- K4Au2PSb [Amm2]: MACE-MPA-0 (machine-learned potential) unit cell volume (16 atoms) 514.8 Å³
- PbHfSi₂CGe₃ [#8]: DFT-PBEsol unit cell volume 324.9 Å³, number of formula units Z 2
- B₄P₂AsSb [#25]: GFN1-xTB (tight binding) unit cell volume 106.3 Å³, number of atoms in the cell 8
- Tl₃Th [#221]: DFT-r2SCAN unit cell volume 111.0 Å³, number of atoms in the cell 4, volume per atom 27.74 Å³
- ordered In₀.₇₅Ga₀.₂₅Se₀.₅S₀.₅ [#160]: r2SCAN+D3(BJ)-ATM unit cell volume (hexagonal axes, 24 atoms) 644.5 Å³
- SnSi₂ [#225]: DFT-PBE unit cell volume (Z = 4) 285.2 Å³
- GeSi₅ [#12]: DFT-PBEsol unit cell volume 492.5 Å³, number of atoms in the cell 24
- LiBrF₂ [#166]: DFT-PBEsol unit cell volume (hexagonal axes, Z = 3) 181.3 Å³
- SiGe [#160]: PET-OMat-S (machine-learned potential) unit cell volume (hexagonal axes) 658.9 Å³, number of formula units Z 15, volume per atom 21.96 Å³
- SnHf₂ [#69]: DFT-HSE06 unit cell volume 261.3 Å³, number of formula units Z 4, volume per atom 21.78 Å³
- Mg3CdHf4Co6 [Pm]: DFT-HSE06 unit cell volume 223.0 Å³, number of formula units Z 1
- GaTaCGe [P3m1]: SevenNet-0 (machine-learned potential) (remark: doubtful: it relaxed to a cell whose proportions differ from the given one's by over 8%) unit cell volume 136.1 Å³, number of formula units Z 2
- rutile NbO2 [P42/mnm]: DFT-r2SCAN unit cell volume (6 atoms) 70.62 Å³
- zinc aluminum telluride [#125]: DFT-r2SCAN unit cell volume 419.7 Å³, number of atoms in the cell 14
- lithium tetraiodoaluminate [#109]: PET-OMat-S+D3(BJ) (machine-learned potential) unit cell volume 1742 Å³, number of atoms in the cell 48
- Hg2OI [C2/c]: DFT-PBE unit cell volume (Z = 8) 900.2 Å³